Computed values

We ran DFT (r2SCAN) on Ru6CoAg [Pm-3] and found that its density of states N(E) averaged over approximately EF ± 0.2 eV is 1.278 states/eV per atom, its spin polarization P close to the Fermi level is 5.80 % and its maximum atom-resolved spin moment is 1.962 Bohr magnetons.
We ran DFT (LDA) on PtSnY [P-62m] and found that its density of states N(E) averaged over approximately EF ± 0.2 eV is 0.327 states/eV per atom.
When RhP (rhodium monophosphide) [Cmcm] is calculated with DFT (r2SCAN), the density of states N(E) averaged over approximately EF ± 0.2 eV is 0.563 states/eV per atom, the average Fermi velocity is 3.969 10⁵ m/s, the Drude plasma energy ħω_p averaged over directions is 4.448 eV and the ρ × λ (directional average) is 12.78 10⁻¹⁶ Ω m².
When CdCu4Ni [P4/mmm] is calculated with hybrid DFT (HSE06), the density of states N(E) averaged over approximately EF ± 0.2 eV is 0.237 states/eV per atom.